Calculations on Y2CaTe4 in C2/m with r²SCAN+rVV10 yield a unit cell volume of 481.7 Å³ and a number of atoms in the cell of 14.
Calculations on WV4C4P in R-3m with GGA-PBEsol yield a volume of the conventional unit cell (hexagonal axes) of 299.1 Å³, a number of atoms in the cell of 30 and a volume per atom of 9.971 Å³.
Calculations on UIBr2 in Cmcm with r²SCAN+rVV10 yield a unit cell volume (16 atoms) of 517.6 Å³.
Calculations on BaSrNb2O6 in Fm-3m with CHGNet 0.3.0 (machine-learned potential) yield a unit cell volume of 561.1 Å³ and a number of atoms in the cell of 40.
With WC, we obtain for Al2GaAs3 in C222 a volume of the conventional unit cell of 551.3 Å³, a number of atoms in the cell of 24 and a volume per atom of 22.97 Å³.
With PET-OMAD-S+D3(BJ) (machine-learned potential), we obtain for AlIn2As3 in P3m1 a unit-cell volume of 153.5 Å³, a number of formula units Z of 1 and a volume per atom of 25.59 Å³.
Calculations on ThBa2O4 in Pbca with r²SCAN yield a conventional cell volume of 560.3 Å³ and a number of atoms in the cell of 28.
Calculations on LiLuC2N4 in Pbcn with r²SCAN+rVV10 yield a cell volume V (32 atoms) of 391.7 Å³ and a volume per atom of 12.24 Å³.
With GGA-PBEsol, we obtain for Ag2RuSc3 in P4/mmm a volume of the conventional unit cell of 108.7 Å³ and a number of formula units Z of 1.
With TPSS, we obtain for HgCdCs2Cl6 in Fm-3m a conventional cell volume (40 atoms) of 1227 Å³.
With HSE, we obtain for alpha-GaAgO2 a unit cell volume (hexagonal axes, 12 atoms) of 145.0 Å³.
Calculations on WReTiNbS8 in Pmm2 with GFN1-xTB (tight binding) (remark: doubtful: it relaxed to a cell whose proportions differ from the given one's by over 8%) yield a unit-cell volume (12 atoms) of 199.1 Å³.